Simulation summary

Q: What does PBE+D3 give for SrMn2As2 (space group P-3m1) (remark: in its own antiferromagnetic order)?
A: The total spin moment is 0.00 μB per formula unit.

Q: What does GGA-PBE give for the Co-Al-Fe compound Co4Al3Fe (space group Im-3m, no. 229)?
A: The total spin moment is 5.00 μB per formula unit.

Task: estimate the GGA-PBE result for V2CoNiSiGe (space group I212121, no. 24) (remark: another spin order may be lower).
Answer: total spin moment 0.85 μB per formula unit

Q: What does r²SCAN give for Ca2Rh12Sb7 (calcium rhodium antimonide) (space group P-6, no. 174)?
A: The total spin moment is 0.00 μB per formula unit.

Task: estimate the r2SCAN+rVV10 result for ZnBe3Te4 (zinc beryllium telluride) (space group I-42m, no. 121).
Answer: total spin moment 0.00 μB per formula unit

Q: What does r2SCAN+rVV10 give for PtTe (platinum telluride) (space group R-3m, no. 166)?
A: The total spin moment is 0.00 μB per formula unit.

Q: What does HSE give for the Cr-Au compound CrAu3 (space group Pm-3m, no. 221)?
A: The total spin moment is 4.73 μB per formula unit.

Q: What does LDA+SOC give for BiNiO3 (space group Imma)?
A: The total spin moment is 0.01 μB per formula unit.

Q: What does r²SCAN give for Zr4Fe4Si7 (zirconium iron silicide) (space group I4/mmm, no. 139)?
A: The total spin moment is 0.00 μB per formula unit.

Task: estimate the r2SCAN+rVV10 result for sodium trifluoroberyllate (space group P212121, no. 19).
Answer: total spin moment 0.00 μB per formula unit

Q: What does LDA give for Zr2CoNiPb2 (space group P-4m2)?
A: The total spin moment is 0.00 μB per formula unit.

Task: estimate the r2SCAN+rVV10 result for La3Nd2Sn4 (space group P21/c) (remark: 4f moments left out; the magnetic order is undecided).
Answer: total spin moment 0.70 μB per formula unit